Simulation summary

Y2SiSe (space group #141), (101) face, outermost layer YSe, subsurface YSi by DFT-r2SCAN → surface energy σ 0.96 J m⁻²
Ni7Mn (space group #225), (110) face by DFT-r2SCAN → surface energy σ 2.43 J m⁻²